Calculated properties

Sr2ZrSnO6 (strontium zirconium tin oxide) [P21/c]
functional: r2SCAN
isochoric heat capacity (50 K): 36 J/(mol K)
isochoric heat capacity (100 K): 96 J/(mol K)
isochoric heat capacity (200 K): 168 J/(mol K)
isochoric heat capacity (298 K): 202 J/(mol K)
isochoric heat capacity (600 K): 235 J/(mol K)
isochoric heat capacity (1000 K): 244 J/(mol K)

Ge2SeS [R3m]
functional: r²SCAN+rVV10
isochoric heat capacity (50 K): 36.8 J/(mol K)
isochoric heat capacity (100 K): 65.2 J/(mol K)
isochoric heat capacity (200 K): 87.6 J/(mol K)
isochoric heat capacity (298 K): 94.0 J/(mol K)
isochoric heat capacity (600 K): 98.4 J/(mol K)
isochoric heat capacity (1000 K): 99.2 J/(mol K)

ordered NiGe0.5Si0.5 [Pmc21]
functional: r2SCAN
isochoric heat capacity (50 K): 7.6 J/(mol K)
isochoric heat capacity (100 K): 24.2 J/(mol K)
isochoric heat capacity (200 K): 40.0 J/(mol K)
isochoric heat capacity (298 K): 45.0 J/(mol K)
isochoric heat capacity (600 K): 48.6 J/(mol K)
isochoric heat capacity (1000 K): 49.4 J/(mol K)

ZrCuGe2 (zirconium copper germanide) [P4/nmm]
functional: r2SCAN
isochoric heat capacity (50 K): 24.8 J/(mol K)
isochoric heat capacity (100 K): 63.6 J/(mol K)
isochoric heat capacity (200 K): 88.0 J/(mol K)
isochoric heat capacity (298 K): 94.4 J/(mol K)
isochoric heat capacity (600 K): 98.4 J/(mol K)
isochoric heat capacity (1000 K): 99.2 J/(mol K)

Na2Zn2O3 (sodium zinc oxide) [P43212]
functional: r2SCAN
isochoric heat capacity (50 K): 27.3 J/(mol K)
isochoric heat capacity (100 K): 73.5 J/(mol K)
isochoric heat capacity (200 K): 126.0 J/(mol K)
isochoric heat capacity (298 K): 147.7 J/(mol K)
isochoric heat capacity (600 K): 166.6 J/(mol K)
isochoric heat capacity (1000 K): 171.5 J/(mol K)

Zn2MnTeO6 [C2/c]
functional: r²SCAN+U
isochoric heat capacity (50 K): 30 J/(mol K)
isochoric heat capacity (100 K): 80 J/(mol K)
isochoric heat capacity (200 K): 151 J/(mol K)
isochoric heat capacity (298 K): 191 J/(mol K)
isochoric heat capacity (600 K): 231 J/(mol K)
isochoric heat capacity (1000 K): 242 J/(mol K)

SrO2 [C2/c]
functional: r2SCAN
isochoric heat capacity (50 K): 12.0 J/(mol K)
isochoric heat capacity (100 K): 33.3 J/(mol K)
isochoric heat capacity (200 K): 54.3 J/(mol K)
isochoric heat capacity (298 K): 62.4 J/(mol K)
isochoric heat capacity (600 K): 70.8 J/(mol K)
isochoric heat capacity (1000 K): 73.2 J/(mol K)
experiment: SrO2 (I4/mmm): heat capacity = 16.5 cal/(mol K) (298.15 K)

double perovskite Sr2InNbO6 [P21/c]
functional: r2SCAN
isochoric heat capacity (50 K): 39 J/(mol K)
isochoric heat capacity (100 K): 98 J/(mol K)
isochoric heat capacity (200 K): 170 J/(mol K)
isochoric heat capacity (298 K): 203 J/(mol K)
isochoric heat capacity (600 K): 235 J/(mol K)
isochoric heat capacity (1000 K): 244 J/(mol K)

Cu2GaAlTe4 [I-4]
functional: r²SCAN+rVV10
isochoric heat capacity (50 K): 76.8 J/(mol K)
isochoric heat capacity (100 K): 137.6 J/(mol K)
isochoric heat capacity (200 K): 178.4 J/(mol K)
isochoric heat capacity (298 K): 189.6 J/(mol K)
isochoric heat capacity (600 K): 196.8 J/(mol K)
isochoric heat capacity (1000 K): 198.4 J/(mol K)

ordered Ga0.75Al0.25N [P-43m]
functional: r2SCAN
isochoric heat capacity (50 K): 2.8 J/(mol K)
isochoric heat capacity (100 K): 11.0 J/(mol K)
isochoric heat capacity (200 K): 24.4 J/(mol K)
isochoric heat capacity (298 K): 33.6 J/(mol K)
isochoric heat capacity (600 K): 44.6 J/(mol K)
isochoric heat capacity (1000 K): 47.8 J/(mol K)

Gd2OS2 [P21/c]
functional: r2SCAN
isochoric heat capacity (50 K): 29.0 J/(mol K)
isochoric heat capacity (100 K): 65.0 J/(mol K)
isochoric heat capacity (200 K): 99.5 J/(mol K)
isochoric heat capacity (298 K): 111.5 J/(mol K)
isochoric heat capacity (600 K): 121.0 J/(mol K)
isochoric heat capacity (1000 K): 123.5 J/(mol K)

Ca2SiF8 [C2/m]
functional: r2SCAN
isochoric heat capacity (50 K): 32 J/(mol K)
isochoric heat capacity (100 K): 91 J/(mol K)
isochoric heat capacity (200 K): 175 J/(mol K)
isochoric heat capacity (298 K): 216 J/(mol K)
isochoric heat capacity (600 K): 256 J/(mol K)
isochoric heat capacity (1000 K): 267 J/(mol K)

NiSi3P4 [I-42m]
functional: r2SCAN
isochoric heat capacity (50 K): 19.2 J/(mol K)
isochoric heat capacity (100 K): 62.4 J/(mol K)
isochoric heat capacity (200 K): 128.8 J/(mol K)
isochoric heat capacity (298 K): 160.8 J/(mol K)
isochoric heat capacity (600 K): 188.0 J/(mol K)
isochoric heat capacity (1000 K): 195.2 J/(mol K)

BaHgO2 (barium mercury oxide) [R-3m]
functional: r2SCAN
isochoric heat capacity (50 K): 36.4 J/(mol K)
isochoric heat capacity (100 K): 58.4 J/(mol K)
isochoric heat capacity (200 K): 78.4 J/(mol K)
isochoric heat capacity (298 K): 87.2 J/(mol K)
isochoric heat capacity (600 K): 96.0 J/(mol K)
isochoric heat capacity (1000 K): 98.4 J/(mol K)

Tb2Ti2O5S2 [I4/mmm]
functional: r2SCAN
isochoric heat capacity (50 K): 35 J/(mol K)
isochoric heat capacity (100 K): 100 J/(mol K)
isochoric heat capacity (200 K): 185 J/(mol K)
isochoric heat capacity (298 K): 222 J/(mol K)
isochoric heat capacity (600 K): 258 J/(mol K)
isochoric heat capacity (1000 K): 268 J/(mol K)

RbCuThS3 (rubidium copper thorium sulfide) [Cmcm]
functional: r²SCAN+rVV10
isochoric heat capacity (50 K): 51.6 J/(mol K)
isochoric heat capacity (100 K): 95.4 J/(mol K)
isochoric heat capacity (200 K): 130.2 J/(mol K)
isochoric heat capacity (298 K): 140.4 J/(mol K)
isochoric heat capacity (600 K): 147.0 J/(mol K)
isochoric heat capacity (1000 K): 148.8 J/(mol K)